Crystal; Symmetry; System; Method; Mean isomer shift against Ru metal [mm/s]
GaHf2Ru5Si2; No. 127; 99Ru Mössbauer resonance; DFT-r2SCAN; -0.37